When NiFeCrO4 spinel (P4122) is calculated with r2SCAN+U, the volume of the unit cell is 287.0 Å³, the number of atoms in the cell is 28 and the volume per atom is 10.25 Å³.
We ran r²SCAN on cubic Mg3ZnTe4 (P-43m) and found that its volume of the unit cell (8 atoms) is 259.4 Å³.
We ran SevenNet-l3i5 (machine-learned potential) on Ti2InN (P63/mmc) and found that its volume of the unit cell (Z = 2) is 116.9 Å³ and its volume per atom is 14.61 Å³.
When La3NTeSe (P21/m) is calculated with r²SCAN, the volume of the unit cell is 371.2 Å³ and the number of atoms in the cell is 12.
We ran PET-MAD-S 1.6+D3(BJ) (machine-learned potential) on rutile SnO2 (P42/mnm) and found that its volume of the unit cell is 71.99 Å³ and its number of formula units Z is 2.
When hexagonal TiFeP (P-62m) is calculated with r²SCAN, the volume of the unit cell (9 atoms) is 112.5 Å³ and the volume per atom is 12.50 Å³.
We ran PBEsol on hexagonal ZrSiC2 (P63mc) and found that its volume of the unit cell (8 atoms) is 105.1 Å³.
We ran r2SCAN-L on monoclinic Li2Ga2S2TeSe (C2) and found that its volume of the unit cell is 363.5 Å³, its number of atoms in the cell is 16 and its volume per atom is 22.72 Å³.
When TiSn9O20 (C2/m) is calculated with r²SCAN, the volume of the unit cell (Z = 2) is 715.2 Å³.
When CdZn3O4 (R-3m) is calculated with HSE06, the volume of the unit cell (hexagonal axes) is 252.8 Å³ and the number of formula units Z is 3.
When MgCd2WO6 (I4/m) is calculated with HSEsol, the volume of the unit cell is 223.8 Å³ and the number of formula units Z is 2.
When hexagonal LaAuGe (P63mc) is calculated with SevenNet-l3i5 (machine-learned potential), the volume of the unit cell (6 atoms) is 145.2 Å³ and the volume per atom is 24.20 Å³.